Simulation summary

Calculations on SrInGa intermetallic (P63/mmc) with DFT (r2SCAN) yield a unit-cell volume (Z = 2) of 175.4 Å³. Calculations on Nb2PtNi intermetallic (Cmmm) with PET-OMat-S (machine-learned potential) yield a unit-cell volume (Z = 2) of 123.9 Å³. Calculations on AgGaSe2 (Pna21) with PET-OMAD-S (machine-learned potential) yield a unit-cell volume (16 atoms) of 389.5 Å³ and a volume per atom of 24.35 Å³. Calculations on FeCo5Al4 intermetallic (P4/mmm) with DFT (r2SCAN) yield a unit-cell volume (10 atoms) of 113.8 Å³ and a volume per atom of 11.38 Å³. Calculations on Ag3AsO4 (P-43n) with SevenNet-0 (machine-learned potential) yield a unit-cell volume (16 atoms) of 243.8 Å³. Calculations on platinum iridium germanide (PtIrGe) (F-43m) with PET-OMat-S (machine-learned potential) yield a unit-cell volume of 197.3 Å³, a number of atoms in the cell of 12 and a volume per atom of 16.44 Å³. Calculations on potassium titanium antimonide (KTi6Sb8) (P6/mmm) with r2SCAN+rVV10 yield a unit-cell volume of 378.3 Å³ and a number of formula units Z of 1. Calculations on LiSr3Tl (Cmcm) with DFT-PBEsol yield a unit-cell volume (20 atoms) of 735.8 Å³ and a volume per atom of 36.79 Å³. With DFT (r2SCAN), we obtain for strontium calcium bismuth oxide (Sr3Ca2Bi2O2) (P-4m2) a unit-cell volume (Z = 1) of 243.5 Å³. With DFT-PBEsol, we obtain for silver gallium tin selenide (AgGaSnSe4) (I-4) a unit-cell volume of 367.0 Å³ and a number of atoms in the cell of 14. Calculations on MnFeIrNi5 intermetallic (Pmm2) with DFT-PBEsol yield a unit-cell volume of 89.71 Å³, a number of formula units Z of 1 and a volume per atom of 11.21 Å³. With DFT (r2SCAN), we obtain for FrCuF3 (P4/mbm) a unit-cell volume of 175.1 Å³, a number of formula units Z of 2 and a volume per atom of 17.51 Å³.